ordered W0.5Mo0.5Se2 (space group #187), negative charge carriers (e⁻)
functional: HSE06 + spin-orbit coupling
Seebeck coefficient at 600 K (doping 1e+18 per cm³): -648 μV/K
Seebeck coefficient at 600 K (doping 1e+19 per cm³): -450 μV/K
Seebeck coefficient at 600 K (doping 1e+20 per cm³): -264 μV/K
Seebeck coefficient at 600 K (doping 1e+21 per cm³): -115 μV/K